Calculated properties

Task: estimate the HSE12 result for VPd (Pmma) (+1.5% uniaxial strain along [100]).
Answer: minimum optical phonon frequency ω_min at the Γ point (imaginary modes negative) -348.6 cm-1

Task: estimate the MACE-MPA-0 (machine-learned potential) result for Na2CaSnBr6 (R3, rhombohedral).
Answer: minimum optical phonon frequency ω_min at the Γ point (imaginary modes negative) 47.25 cm-1

Task: estimate the r2SCAN result for YZrF6 (Fm-3m, cubic) (using the ScZrF6 cell parameters).
Answer: minimum optical phonon frequency ω_min at the Γ point (imaginary modes negative) -116.7 cm-1

Q: What does MACE-MPA-0 (machine-learned potential) give for MoIr2Co (Amm2)?
A: The minimum optical phonon frequency ω_min at the Γ point (imaginary modes negative) is 93.48 cm-1.